Within r²SCAN, hexagonal Pd6Sb2P (P-62m) is found to have a Pd 4d partial density of states at the Fermi level per eV per Pd atom of 0.38, a Sb 5s partial density of states at the Fermi level per eV per Sb atom of 0.14, a Sb 5p partial density of states at the Fermi level per eV per Sb atom of 0.58 and a P 3p partial density of states at the Fermi level per eV per P atom of 0.60.
Within r²SCAN+rVV10, monoclinic CrTl3Sb2Te6 (C2/m) is found to have a Te 5p partial density of states at the Fermi level per eV per Te atom of 0.019.
Y2NiIr4Ga3 (P-4m2) was studied in r²SCAN, where its Y 4d partial density of states at the Fermi level per eV per Y atom equals 0.35, its Ni 3d partial density of states at the Fermi level per eV per Ni atom equals 1.07, its Ir 5d partial density of states at the Fermi level per eV per Ir atom equals 0.57, its Ga 4s partial density of states at the Fermi level per eV per Ga atom equals 0.060 and its Ga 4p partial density of states at the Fermi level per eV per Ga atom equals 0.25.
trigonal ZnIr2 (P-3m1) was studied in r²SCAN, where its Ir 5d partial density of states at the Fermi level per eV per Ir atom equals 0.86 and its Zn 3d partial density of states at the Fermi level per eV per Zn atom equals 0.033.